With PET-OMAD-S (machine-learned potential), we obtain for hexagonal ZnNb5 (P-62m, No. 189) a cell volume (6 atoms) of 104.0 Å³. With r2SCAN+D4, we obtain for monoclinic LiScC2N4 (C2/m, No. 12) a volume of the unit cell of 178.7 Å³ and a number of formula units Z of 2. Calculations on PrCo4B4 (P42/n) with PBE yield a cell volume of 190.6 Å³ and a number of formula units Z of 2. Calculations on Ag5PdSn2 (Pm) with PBE yield a unit-cell volume of 152.4 Å³ and a number of atoms in the cell of 8. With r2SCAN, we obtain for tetragonal Ag4Ti3 (I4/mmm, No. 139) a unit cell volume of 236.5 Å³ and a number of atoms in the cell of 14. Calculations on PtAuZn (I4mm) with PBEsol yield a unit cell volume (Z = 2) of 90.18 Å³. With PBE+D3(BJ), we obtain for HfSnP2Cl2 (Pm) a cell volume V of 131.0 Å³ and a number of formula units Z of 1. With LDA, we obtain for orthorhombic Ni4PdCo2Pt (Pmmm, No. 47) a unit cell volume of 90.18 Å³, a number of atoms in the cell of 8 and a volume per atom of 11.27 Å³.